Computed values

In2Sn2O7 [Fd-3m], electron carriers; r²SCAN with spin–orbit coupling; thermopower at 600 K for a doping level of 1e+18 cm⁻³: -370 μV/K; thermopower at 600 K for a doping level of 1e+19 cm⁻³: -184 μV/K; thermopower at 600 K for a doping level of 1e+20 cm⁻³: -57 μV/K
ordered Mg0.2Hg0.8Se [I-4m2], p-type conduction; r²SCAN with spin–orbit coupling (remark: The undoped crystal's own electrons and holes change the coefficient by 10 μV/K or more up to 10¹⁹ per cm³ at 300 K, up to 10²⁰ at 600 K and up to 10²⁰ at 900 K, and the second set's often at heavier doping and lower temperature too. Those values, of which some even have their sign reversed, hang on the gap, and on giving electrons and holes the same relaxation time. r2SCAN can close a real gap. HSE06 gives these bands a gap of 0.32 eV); thermopower at 600 K for a doping level of 1e+18 cm⁻³: -70 μV/K; thermopower at 600 K for a doping level of 1e+20 cm⁻³: 191 μV/K; thermopower at 600 K for a doping level of 1e+21 cm⁻³: 88 μV/K
YRh3Si2 [P6/mmm], electrons; HSE06 with spin–orbit coupling; thermopower at 600 K for a doping level of 1e+18 cm⁻³: -4 μV/K; thermopower at 600 K for a doping level of 1e+19 cm⁻³: -4 μV/K; thermopower at 600 K for a doping level of 1e+20 cm⁻³: -5 μV/K; thermopower at 600 K for a doping level of 1e+21 cm⁻³: -7 μV/K
SrTiO3 (strontium titanate) [P2_1/m], electron carriers; r²SCAN with spin–orbit coupling (remark: The electrons are so heavy that they may hop rather than move in bands, which the calculation assumes); thermopower at 600 K for a doping level of 1e+18 cm⁻³: -820 μV/K; thermopower at 600 K for a doping level of 1e+19 cm⁻³: -622 μV/K; thermopower at 600 K for a doping level of 1e+20 cm⁻³: -424 μV/K; thermopower at 600 K for a doping level of 1e+21 cm⁻³: -230 μV/K
Zr3Ni4Bi2Sb2 [I-42m], electron carriers; HSE06 with spin–orbit coupling; thermopower at 600 K for a doping level of 1e+18 cm⁻³: -517 μV/K; thermopower at 600 K for a doping level of 1e+19 cm⁻³: -420 μV/K; thermopower at 600 K for a doping level of 1e+20 cm⁻³: -234 μV/K; thermopower at 600 K for a doping level of 1e+21 cm⁻³: -93 μV/K
CuBeGaSe3 [Cm], p-type conduction; r²SCAN with spin–orbit coupling (remark: The undoped crystal's own electrons and holes change the coefficient by 10 μV/K or more up to 10¹⁸ per cm³ at 900 K, and the second set's often at heavier doping and lower temperature too. Those values hang on the gap, and on giving electrons and holes the same relaxation time. r2SCAN usually makes a gap too narrow. HSE06 gives these bands a gap of 1.78 eV); thermopower at 600 K for a doping level of 1e+18 cm⁻³: 640 μV/K; thermopower at 600 K for a doping level of 1e+19 cm⁻³: 442 μV/K; thermopower at 600 K for a doping level of 1e+20 cm⁻³: 244 μV/K; thermopower at 600 K for a doping level of 1e+21 cm⁻³: 67 μV/K
ordered BiTe0.5S2.5 [Cmcm], electron carriers; HSE06 with spin–orbit coupling; thermopower at 600 K for a doping level of 1e+18 cm⁻³: -489 μV/K; thermopower at 600 K for a doping level of 1e+19 cm⁻³: -330 μV/K; thermopower at 600 K for a doping level of 1e+20 cm⁻³: -139 μV/K; thermopower at 600 K for a doping level of 1e+21 cm⁻³: -17 μV/K
AlTa3(PO4)6 [R3], holes; HSE06 with spin–orbit coupling (remark: The holes are so heavy that they may hop rather than move in bands, which the calculation assumes); thermopower at 600 K for a doping level of 1e+18 cm⁻³: 788 μV/K; thermopower at 600 K for a doping level of 1e+19 cm⁻³: 590 μV/K; thermopower at 600 K for a doping level of 1e+20 cm⁻³: 392 μV/K; thermopower at 600 K for a doping level of 1e+21 cm⁻³: 196 μV/K
Na2O [Fm-3m], holes; HSE06 with spin–orbit coupling (remark: The holes are so heavy that they may hop rather than move in bands, which the calculation assumes); thermopower at 600 K for a doping level of 1e+18 cm⁻³: 971 μV/K; thermopower at 600 K for a doping level of 1e+19 cm⁻³: 773 μV/K; thermopower at 600 K for a doping level of 1e+20 cm⁻³: 574 μV/K; thermopower at 600 K for a doping level of 1e+21 cm⁻³: 376 μV/K
La3PdGa5O14 [P321], electron carriers; HSE06 with spin–orbit coupling (remark: The electrons are so heavy that they may hop rather than move in bands, which the calculation assumes); thermopower at 600 K for a doping level of 1e+18 cm⁻³: -789 μV/K; thermopower at 600 K for a doping level of 1e+19 cm⁻³: -591 μV/K; thermopower at 600 K for a doping level of 1e+20 cm⁻³: -392 μV/K; thermopower at 600 K for a doping level of 1e+21 cm⁻³: -192 μV/K
α-zirconium oxide phosphate, p-type conduction; r²SCAN with spin–orbit coupling; thermopower at 600 K for a doping level of 1e+18 cm⁻³: 782 μV/K; thermopower at 600 K for a doping level of 1e+19 cm⁻³: 584 μV/K; thermopower at 600 K for a doping level of 1e+20 cm⁻³: 386 μV/K; thermopower at 600 K for a doping level of 1e+21 cm⁻³: 192 μV/K
LuCuO2 [R-3m], p-type conduction; HSE06 with spin–orbit coupling; thermopower at 600 K for a doping level of 1e+18 cm⁻³: 840 μV/K; thermopower at 600 K for a doping level of 1e+19 cm⁻³: 641 μV/K; thermopower at 600 K for a doping level of 1e+20 cm⁻³: 443 μV/K; thermopower at 600 K for a doping level of 1e+21 cm⁻³: 246 μV/K
Be2GeSiP4 [I-4], holes; r²SCAN with spin–orbit coupling; thermopower at 600 K for a doping level of 1e+18 cm⁻³: 627 μV/K; thermopower at 600 K for a doping level of 1e+19 cm⁻³: 429 μV/K; thermopower at 600 K for a doping level of 1e+20 cm⁻³: 240 μV/K; thermopower at 600 K for a doping level of 1e+21 cm⁻³: 84 μV/K
MgNb2O6 [P42/mnm], holes; r²SCAN with spin–orbit coupling; thermopower at 600 K for a doping level of 1e+18 cm⁻³: 667 μV/K; thermopower at 600 K for a doping level of 1e+19 cm⁻³: 469 μV/K; thermopower at 600 K for a doping level of 1e+20 cm⁻³: 274 μV/K; thermopower at 600 K for a doping level of 1e+21 cm⁻³: 105 μV/K
YPd2Bi [Fm-3m], electron carriers; HSE06 with spin–orbit coupling; thermopower at 600 K for a doping level of 1e+18 cm⁻³: 10 μV/K; thermopower at 600 K for a doping level of 1e+19 cm⁻³: 10 μV/K; thermopower at 600 K for a doping level of 1e+20 cm⁻³: 5 μV/K; thermopower at 600 K for a doping level of 1e+21 cm⁻³: -29 μV/K
LiSr2SiO4F [P21/m], holes; HSE06 with spin–orbit coupling; thermopower at 600 K for a doping level of 1e+18 cm⁻³: 754 μV/K; thermopower at 600 K for a doping level of 1e+19 cm⁻³: 556 μV/K; thermopower at 600 K for a doping level of 1e+20 cm⁻³: 359 μV/K; thermopower at 600 K for a doping level of 1e+21 cm⁻³: 173 μV/K
delafossite LaCuO2 [R-3m], holes; r²SCAN with spin–orbit coupling; thermopower at 600 K for a doping level of 1e+18 cm⁻³: 900 μV/K; thermopower at 600 K for a doping level of 1e+19 cm⁻³: 702 μV/K; thermopower at 600 K for a doping level of 1e+20 cm⁻³: 504 μV/K; thermopower at 600 K for a doping level of 1e+21 cm⁻³: 307 μV/K
Sc2Te3 [P-31c], holes; r²SCAN with spin–orbit coupling (remark: The undoped crystal's own electrons and holes change the coefficient by 10 μV/K or more up to 10¹⁸ per cm³ at 300 K, up to 10¹⁹ at 600 K and up to 10²⁰ at 900 K, and the second set's often at heavier doping and lower temperature too. Those values hang on the gap, and on giving electrons and holes the same relaxation time. r2SCAN usually makes a gap too narrow. HSE06 gives these bands a gap of 0.54 eV); thermopower at 600 K for a doping level of 1e+18 cm⁻³: 140 μV/K; thermopower at 600 K for a doping level of 1e+19 cm⁻³: 167 μV/K; thermopower at 600 K for a doping level of 1e+20 cm⁻³: 101 μV/K
Sr2ScNbO6 [P21/c], holes; r²SCAN with spin–orbit coupling; thermopower at 600 K for a doping level of 1e+18 cm⁻³: 855 μV/K; thermopower at 600 K for a doping level of 1e+19 cm⁻³: 657 μV/K; thermopower at 600 K for a doping level of 1e+20 cm⁻³: 458 μV/K; thermopower at 600 K for a doping level of 1e+21 cm⁻³: 260 μV/K
SrCuP [P63/mmc], holes; r²SCAN with spin–orbit coupling (remark: The undoped crystal's own electrons and holes change the coefficient by 10 μV/K or more up to 10²⁰ per cm³ at 300 K, up to 10²⁰ at 600 K and up to 10²⁰ at 900 K, and the second set's often at heavier doping and lower temperature too. Those values hang on the overlap, and on giving electrons and holes the same relaxation time. r2SCAN can close a real gap. HSE06 gives these bands a gap of 0.35 eV); thermopower at 600 K for a doping level of 1e+18 cm⁻³: 14 μV/K; thermopower at 600 K for a doping level of 1e+19 cm⁻³: 18 μV/K; thermopower at 600 K for a doping level of 1e+20 cm⁻³: 54 μV/K; thermopower at 600 K for a doping level of 1e+21 cm⁻³: 45 μV/K
K4CaU3O12 [Im-3m], p-type conduction; r²SCAN with spin–orbit coupling; thermopower at 600 K for a doping level of 1e+18 cm⁻³: 708 μV/K; thermopower at 600 K for a doping level of 1e+19 cm⁻³: 510 μV/K; thermopower at 600 K for a doping level of 1e+20 cm⁻³: 314 μV/K; thermopower at 600 K for a doping level of 1e+21 cm⁻³: 129 μV/K
C10H10LiNO3 [C2], holes; r²SCAN with spin–orbit coupling (remark: The holes are so heavy that they may hop rather than move in bands, which the calculation assumes); thermopower at 600 K for a doping level of 1e+18 cm⁻³: 724 μV/K; thermopower at 600 K for a doping level of 1e+19 cm⁻³: 525 μV/K; thermopower at 600 K for a doping level of 1e+20 cm⁻³: 327 μV/K; thermopower at 600 K for a doping level of 1e+21 cm⁻³: 131 μV/K
Bi3AsTe3 [P2_1/m], p-type conduction; HSE06 with spin–orbit coupling; thermopower at 600 K for a doping level of 1e+18 cm⁻³: -101 μV/K; thermopower at 600 K for a doping level of 1e+19 cm⁻³: -97 μV/K; thermopower at 600 K for a doping level of 1e+20 cm⁻³: -40 μV/K; thermopower at 600 K for a doping level of 1e+21 cm⁻³: 95 μV/K
Mg2ZnMoO6 [R3], p-type conduction; HSE06 with spin–orbit coupling; thermopower at 600 K for a doping level of 1e+18 cm⁻³: 763 μV/K; thermopower at 600 K for a doping level of 1e+19 cm⁻³: 565 μV/K; thermopower at 600 K for a doping level of 1e+20 cm⁻³: 367 μV/K; thermopower at 600 K for a doping level of 1e+21 cm⁻³: 176 μV/K